| crystal | space group | functional | result |
|---|---|---|---|
| ordered Sr0.5Ca0.5AgP | P-3m1 | r2SCAN | rms displacement along one axis at 298 K (Sr) 0.097 Å; rms displacement along one axis at 298 K (Ca) 0.105 Å; rms displacement along one axis at 298 K (Ag) 0.107 Å; rms displacement along one axis at 298 K (P) 0.101 Å |
| Cd2As3I | C2/c | r2SCAN+rVV10 | rms displacement along one axis at 298 K (Cd) 0.136 Å; rms displacement along one axis at 298 K (As) 0.102 Å; rms displacement along one axis at 298 K (I) 0.141 Å |
| CaSnO3 | Pnma | r2SCAN | rms displacement along one axis at 298 K (Ca) 0.081 Å; rms displacement along one axis at 298 K (Sn) 0.054 Å; rms displacement along one axis at 298 K (O) 0.081 Å |
| defect chalcopyrite ZnAl2Se4 | - | r2SCAN | rms displacement along one axis at 298 K (Zn) 0.112 Å; rms displacement along one axis at 298 K (Al) 0.097 Å; rms displacement along one axis at 298 K (Se) 0.098 Å |
| NiCuSb2 | P-3m1 | r2SCAN | rms displacement along one axis at 298 K (Ni) 0.085 Å; rms displacement along one axis at 298 K (Cu) 0.103 Å; rms displacement along one axis at 298 K (Sb) 0.082 Å |
| PrTaO4 | P21/c | r2SCAN | rms displacement along one axis at 298 K (Pr) 0.074 Å; rms displacement along one axis at 298 K (Ta) 0.063 Å; rms displacement along one axis at 298 K (O) 0.083 Å |
| Ba2(CO3)F2 | Pbcn | r2SCAN | rms displacement along one axis at 298 K (Ba) 0.095 Å; rms displacement along one axis at 298 K (C) 0.098 Å; rms displacement along one axis at 298 K (O) 0.124 Å; rms displacement along one axis at 298 K (F) 0.117 Å |
| K2SnAs2S6 | P-3 | r2SCAN+rVV10 | rms displacement along one axis at 298 K (K) 0.169 Å; rms displacement along one axis at 298 K (Sn) 0.105 Å; rms displacement along one axis at 298 K (As) 0.117 Å; rms displacement along one axis at 298 K (S) 0.137 Å |
| Ti5B6 | Cmmm | r2SCAN | rms displacement along one axis at 298 K (Ti) 0.049 Å; rms displacement along one axis at 298 K (B) 0.060 Å |
| ZnRuTeO6 | P42nm | r2SCAN | rms displacement along one axis at 298 K (Zn) 0.070 Å; rms displacement along one axis at 298 K (Ru) 0.050 Å; rms displacement along one axis at 298 K (Te) 0.050 Å; rms displacement along one axis at 298 K (O) 0.073 Å |
| hollandite-type BaRu6O12 | - | r2SCAN | rms displacement along one axis at 298 K (Ba) 0.104 Å; rms displacement along one axis at 298 K (Ru) 0.059 Å; rms displacement along one axis at 298 K (O) 0.074 Å |